Computed values

At the PBEsol0 level, Hg₂CdZn₃S₆ (space group P1) shows a unit cell volume of 262.0 Å³, a number of formula units Z of 1 and a volume per atom of 21.84 Å³. According to r²SCAN, USc₂Ba₃O₉ (space group P3̄m1) has a unit cell volume of 224.2 Å³ and a number of atoms in the cell of 15. According to r²SCAN, W₂Ta₂ZrHf₃Si₄ (space group Pm) has a unit cell volume of 204.4 Å³ and a number of formula units Z of 1. At the r²SCAN level, SnSc₂MgN₄ (space group I4̄2m) shows a unit cell volume of 228.0 Å³ and a number of atoms in the cell of 16. At the r²SCAN+U level, NiScRhO5 (space group P21/c) shows a unit cell volume of 334.4 Å³ and a number of atoms in the cell of 32. According to GGA-PBE, Heusler LiAg2Sn (space group Fm-3m) has a unit cell volume of 298.7 Å³ and a number of formula units Z of 4. According to r²SCAN, Mg₁₅GdPSe₁₅ (space group I4mm) has a unit cell volume of 1335 Å³ and a number of atoms in the cell of 64. According to r²SCAN+rVV10, Ru₁₁Si₅ (space group Pm3̄m) has a unit cell volume of 208.2 Å³ and a number of formula units Z of 1. At the BLYP level, ZnDyCsTe₃ (space group Cmcm) shows a unit cell volume of 980.4 Å³, a number of formula units Z of 4 and a volume per atom of 40.85 Å³. At the GGA-PBEsol level, LiAg₂Cl₂Br (space group P3m1) shows a unit cell volume (6 atoms) of 120.5 Å³. At the PET-MAD-S 1.6 (machine-learned potential) level, AlIn₃N₂As₂ (space group Cmm2) shows a unit cell volume of 316.5 Å³ and a number of formula units Z of 2. At the PET-OMat-S (machine-learned potential) level, PbCoF₆ (space group R3̄) shows a unit cell volume (hexagonal axes, Z = 3) of 366.8 Å³ and a volume per atom of 15.28 Å³.